DFT results

[r2SCAN meta-GGA] TiInN2 (P3, #143): volume of the conventional unit cell = 1040 Å³, number of formula units Z = 20
[GGA-PBEsol] SnCSi2O8 (P3m1, #156): volume of the conventional unit cell (12 atoms) = 209.7 Å³
[r2SCAN+rVV10] W4ZrSe10 (P-3m1, #164): volume of the conventional unit cell (Z = 1) = 321.1 Å³, volume per atom = 21.40 Å³
[r2SCAN meta-GGA] GaV2C (R-3m, #166): volume of the conventional unit cell (hexagonal axes) = 143.3 Å³, number of formula units Z = 3, volume per atom = 11.94 Å³